Calculated properties

[r²SCAN] Zr3GeC2 [P6_3/mmc, hexagonal]: bulk elastic modulus = 172 GPa
[r²SCAN] Pt3Ge2 [Cmcm, orthorhombic]: bulk elastic modulus = 188 GPa
[PBEsol] MgZrIn6 [P4/mmm]: bulk elastic modulus = 63 GPa
[r²SCAN] Cs4NaHg3F12 [Im-3m, cubic]: bulk elastic modulus = 46 GPa
[r2SCAN+U] CoSn(BO3)2 [R-3]: bulk elastic modulus = 169 GPa
[r²SCAN] NaTi3O2N2 [R-3m, rhombohedral]: bulk elastic modulus = 191 GPa
[r²SCAN] IrPt6Zn [C2/m, monoclinic]: bulk elastic modulus = 261 GPa
[r²SCAN] Ni6GaSn [P-6m2, hexagonal]: bulk elastic modulus = 191 GPa
[r²SCAN] SrGa4O7 [C2/c, monoclinic]: bulk elastic modulus = 102 GPa
[r²SCAN] CaY2O4 [Fd-3m, cubic]: bulk elastic modulus = 120 GPa
[r²SCAN] Ta2WNi9 [I4/mmm, tetragonal]: bulk elastic modulus = 253 GPa
[r²SCAN] IrCuAu [P4/nmm]: bulk elastic modulus = 199 GPa